Computed values

tetragonal Fr$_2$LuAgI$_5$Br (space group I4mm) by r2SCAN+SOC → volume of the conventional unit cell 844.6 Å³, number of formula units Z 2
orthorhombic Ni$_6$RuGa (space group Fmmm) by DFT-r2SCAN → volume of the conventional unit cell (Z = 4) 362.6 Å³, volume per atom 11.33 Å³
ZnCd4S2Se3 (space group R3m) by DFT-PBEsol → volume of the conventional unit cell (hexagonal axes) 766.8 Å³, number of formula units Z 3
hexagonal YScCS (space group P6$_3$mc) by DFT-r2SCAN → volume of the conventional unit cell 138.1 Å³, number of atoms in the cell 8
cubic perovskite CaTiO$_3$ by DFT-PBE → volume of the conventional unit cell 58.81 Å³, number of formula units Z 1
nickelphosphide (Ni$_3$P) by DFT-r2SCAN → volume of the conventional unit cell (Z = 8) 340.2 Å³
tetragonal Cd$_5$OSe$_4$ (space group I-4m2) by DFT-r2SCAN → volume of the conventional unit cell 511.5 Å³, number of formula units Z 2
hexagonal ZnS (space group P6$_3$/mmc) by DFT-r2SCAN → volume of the conventional unit cell (Z = 6) 282.0 Å³
orthorhombic SnTe (space group Cmcm) by r2SCAN+rVV10 → volume of the conventional unit cell 253.4 Å³, number of formula units Z 4
Lu3NbOs4 (space group P4/mmm) by r2SCAN+rVV10 → volume of the conventional unit cell (Z = 1) 140.1 Å³, volume per atom 17.51 Å³
Cd3(SH)S2Cl (space group Pm) by r2SCAN+rVV10 → volume of the conventional unit cell 187.7 Å³, number of formula units Z 1
MgGeAs2 (space group I-42d) by DFT-r2SCAN → volume of the conventional unit cell (Z = 4) 394.6 Å³
CsCaHfF7 (space group Cmcm) by DFT-r2SCAN → volume of the conventional unit cell (40 atoms) 672.8 Å³, volume per atom 16.82 Å³
rhombohedral CsRb$_3$Au$_4$ (space group R-3m) by DFT-PBEsol → volume of the conventional unit cell (hexagonal axes) 803.6 Å³, number of formula units Z 3
trigonal GeGaAsTe (space group P3m1) by DFT (LDA) (remark: doubtful: it relaxed to a cell whose proportions differ from the given one's by over 8%) → volume of the conventional unit cell (Z = 1) 101.7 Å³, volume per atom 25.42 Å³
hexagonal ZrMoN$_2$ (space group P-6m2) by DFT-PBE → volume of the conventional unit cell (Z = 1) 44.16 Å³
orthorhombic LaInOSe$_2$ (space group Aem2) by DFT-HSE06 → volume of the conventional unit cell 462.5 Å³, number of atoms in the cell 20
AsOF (space group Pnma) by SevenNet-0+D3(BJ) (machine-learned potential) → volume of the conventional unit cell 173.3 Å³, number of atoms in the cell 12
triclinic Sr$_2$RuIO$_6$ (space group P-1) by DFT-r2SCAN → volume of the conventional unit cell 1223 Å³, number of atoms in the cell 80
Zn4Ga4Al (space group I4/mmm) by DFT-r2SCAN → volume of the conventional unit cell 285.7 Å³, number of atoms in the cell 18, volume per atom 15.87 Å³
M'-GdTaO$_4$ by SevenNet-0 (machine-learned potential) → volume of the conventional unit cell (12 atoms) 156.0 Å³
orthorhombic LiSr$_2$Hg (space group Amm2) by r2SCAN+rVV10 → volume of the conventional unit cell 276.8 Å³, number of atoms in the cell 8
rhombohedral ordered Cd$_{0.25}$Zn$_{0.75}$S$_{0.75}$Se$_{0.25}$ (space group R3m) by r2SCAN+rVV10 → volume of the conventional unit cell (hexagonal axes) 515.0 Å³, number of atoms in the cell 24, volume per atom 21.46 Å³
Cd₃SSeTe (space group Imm2) by Stillinger-Weber (force field) → volume of the conventional unit cell 343.7 Å³, number of atoms in the cell 12, volume per atom 28.64 Å³
hexagonal FeSe (space group P6$_3$mc) by rev-vdW-DF2 → volume of the conventional unit cell 64.65 Å³, number of formula units Z 2
trigonal Ta$_4$WC$_2$N$_3$ (space group P3m1) by DFT (LDA) → volume of the conventional unit cell (10 atoms) 105.8 Å³
hexagonal NaCaP (space group P-62m) by DFT-r2SCAN → volume of the conventional unit cell (9 atoms) 203.6 Å³
Hf4Zr2GaBi2 (space group Amm2) by DFT-r2SCAN → volume of the conventional unit cell (18 atoms) 399.9 Å³
monoclinic CaAuIn$_3$ (space group P2$_1$/m) by DFT-r2SCAN → volume of the conventional unit cell (10 atoms) 252.8 Å³, volume per atom 25.28 Å³
triclinic HgGa$_2$S$_2$Se$_2$ (space group P1) by DFT-r2SCAN → volume of the conventional unit cell 171.9 Å³, number of atoms in the cell 7
cubic Y$_4$RhAl$_{12}$ (space group Im-3m) by DFT-r2SCAN → volume of the conventional unit cell (Z = 2) 637.2 Å³
orthorhombic WIr$_2$Co (space group Amm2) by DFT-r2SCAN → volume of the conventional unit cell 219.3 Å³, number of formula units Z 4